First-principles data

BN (space group F-43m), Ti migration by the interstitial mechanism, zinc-blende, charge +2 | r2SCAN meta-GGA | migration barrier (in all three dimensions) 1.13 eV
rock-salt MgO, interstitial Zn diffusion, 2+ charge state | HSE06 hybrid DFT (remark: this method missed its lab check) | migration barrier (in all three dimensions) 0.86 eV